Within HSE06 + SOC, Ba4AsPO (Cmcm) is found to have a undoped conductivity over relaxation time (600 K) of 3.3e-05 ×10¹⁸ per Ω m s and a undoped conductivity over relaxation time (900 K) of 0.0032 ×10¹⁸ per Ω m s.
Within r2SCAN + SOC, Ba2GaPSn (P2_1/m, no. 11) (remark: The undoped crystal's own electrons and holes change the coefficient by 10 μV/K or more up to 10¹⁹ per cm³ at 300 K, up to 10²⁰ at 600 K and up to 10²⁰ at 900 K, and the second set's often at heavier doping and lower temperature too. Those values hang on the gap, and on giving electrons and holes the same relaxation time. r2SCAN usually makes a gap too narrow. HSE06 gives these bands a gap of 0.25 eV) is found to have a undoped conductivity over relaxation time (300 K) of 1.3 ×10¹⁸ per Ω m s, a undoped conductivity over relaxation time (600 K) of 4.8 ×10¹⁸ per Ω m s and a undoped conductivity over relaxation time (900 K) of 8.9 ×10¹⁸ per Ω m s.